Simulation summary

Calculations on Zr2N (space group R-3m) with r²SCAN yield a plasma frequency ω_p of 3.51 eV, a Fermi velocity v_F (rms) of 4.80 ×10⁵ m/s, an interconnect figure of merit ρλ of 20.2 ×10⁻¹⁶ Ω m², a plasma frequency along the direction where it is lowest of 2.25 eV, a maximum Drude plasma frequency of 4.00 eV and a resistivity–mean free path product along the best axis of 15.9 ×10⁻¹⁶ Ω m².

Calculations on hexagonal Hf₆Ga₂Al (space group P-62m, hexagonal) with r²SCAN yield a plasma frequency ω_p of 3.34 eV, a Fermi velocity v_F (rms) of 3.40 ×10⁵ m/s, an interconnect figure of merit ρλ of 15.8 ×10⁻¹⁶ Ω m², a plasma frequency along the direction where it is lowest of 1.91 eV, a maximum Drude plasma frequency of 5.12 eV and a resistivity–mean free path product along the best axis of 6.79 ×10⁻¹⁶ Ω m².